DFT results

[DFT (r2SCAN)] K₃Mg₂F₇ (No. 139): dominant facet family's share of the equilibrium crystal shape (ECS) area = 59 %, elongation of the equilibrium crystal shape = 1